Simulation summary

r²SCAN gives SrRh2P2 (I4/mmm, tetragonal) a unit-cell volume of 184.5 Å³ and a number of formula units Z of 2.
LDA gives Nb2Pt (I4/mcm, tetragonal) a unit cell volume (12 atoms) of 203.0 Å³.
r²SCAN gives CuAgHgGeS4 (I-4) a cell volume (Z = 2) of 342.7 Å³.
HISS+SOC predicts that AgGaAl5 (P4/mmm, tetragonal) has a unit cell volume of 123.5 Å³, a number of atoms in the cell of 7 and a volume per atom of 17.65 Å³.
rigid-ion Morse (force field) predicts that ordered Sn0.5Ge0.5O2 (Pnc2, orthorhombic) has a volume of the conventional unit cell (12 atoms) of 127.5 Å³ and a volume per atom of 10.63 Å³.
PET-OMat-S (machine-learned potential) predicts that Be2Si2P3Sb (C2, monoclinic) has a volume of the conventional unit cell of 297.9 Å³ and a number of formula units Z of 2.
r²SCAN+U gives Cr3F7 (P-1, triclinic) a unit cell volume (20 atoms) of 271.6 Å³.
GGA-PBEsol gives MgZn2O3 (I-4m2, tetragonal) a unit cell volume (Z = 2) of 142.2 Å³ and a volume per atom of 11.85 Å³.
r²SCAN predicts that Y2GeS (R-3m, rhombohedral) has a unit-cell volume (hexagonal axes) of 283.5 Å³, a number of formula units Z of 3 and a volume per atom of 23.63 Å³.
PBE+U predicts that K2AgSb (Cmcm, orthorhombic) has a cell volume of 565.0 Å³, a number of atoms in the cell of 16 and a volume per atom of 35.31 Å³.
GGA-PBEsol gives Cd2SiO4 (I-42d) a unit cell volume (28 atoms) of 381.6 Å³.
r²SCAN gives Ce3UB3C5 (Pmm2, orthorhombic) a unit cell volume of 153.6 Å³ and a number of atoms in the cell of 12.
r²SCAN gives Ag2Cu2AsO6 (C2/m, monoclinic) a unit-cell volume of 272.4 Å³, a number of formula units Z of 2 and a volume per atom of 12.38 Å³.
r²SCAN+rVV10 gives (NO)(BrF4) (I4cm, tetragonal) a unit-cell volume of 399.6 Å³, a number of atoms in the cell of 28 and a volume per atom of 14.27 Å³.
r²SCAN0 gives LiCaPO4 (P31c, trigonal) a unit cell volume (42 atoms) of 478.8 Å³.
GGA-PBE predicts that SnSi3O8 (Immm, orthorhombic) has a cell volume of 220.0 Å³, a number of formula units Z of 2 and a volume per atom of 9.167 Å³.
HSE06+D3(BJ) gives bismuthinite (Bi2S3) (Pnma) a volume of the unit cell of 472.3 Å³ and a number of atoms in the cell of 20.
r²SCAN gives CaMg2Zr3N6 (P-3m1) a conventional cell volume (Z = 1) of 144.7 Å³ and a volume per atom of 12.06 Å³.
GGA-PBEsol gives Hf4RuRh (P4/mmm, tetragonal) a unit cell volume of 107.7 Å³ and a number of formula units Z of 1.
GGA-PBEsol gives LiMgPtSn (F-43m, cubic) a conventional cell volume of 264.1 Å³ and a number of formula units Z of 4.
r²SCAN predicts that Y3Zn2 (P4/mmm, tetragonal) has a unit cell volume (Z = 2) of 249.1 Å³.
PET-OMat-S (machine-learned potential) gives TiSn3S4TeSe3 (R3m, rhombohedral) a cell volume (hexagonal axes) of 939.6 Å³, a number of atoms in the cell of 36 and a volume per atom of 26.10 Å³.
HSE predicts that Cs2SrZn2Se4 (C2/m, monoclinic) has a volume of the conventional unit cell of 572.1 Å³ and a number of formula units Z of 2.
r²SCAN predicts that MgOsGe2 (Immm) has a cell volume of 573.8 Å³ and a number of atoms in the cell of 32.
GGA-PBEsol predicts that GeSn2N4 (I-42d, tetragonal) has a unit-cell volume (Z = 4) of 357.1 Å³.
HSE predicts that RbKCa2Sb2 (P4mm, tetragonal) has a cell volume V of 242.5 Å³ and a number of formula units Z of 1.
PET-OMat-S (machine-learned potential) predicts that Nb4W (P-1, triclinic) has a cell volume V (Z = 1) of 89.02 Å³.
GGA-PBEsol predicts that Li6LaCeBi4 (C2/m, monoclinic) has a unit cell volume of 560.3 Å³ and a number of formula units Z of 2.
LDA gives Cd2Zn2TeSe3 (R3m, rhombohedral) a cell volume (hexagonal axes) of 616.4 Å³ and a number of formula units Z of 3.
r²SCAN gives Cs4BaCl6 (R-3c, rhombohedral) a unit cell volume (hexagonal axes, 66 atoms) of 2658 Å³ and a volume per atom of 40.28 Å³.
r²SCAN gives ordered AuIn0.5Ga0.5Te2 (Pccm, orthorhombic) a volume of the conventional unit cell of 512.3 Å³ and a number of atoms in the cell of 16.
r²SCAN+U gives CuTiF6 (P21/c) a volume of the unit cell of 204.2 Å³ and a number of atoms in the cell of 16.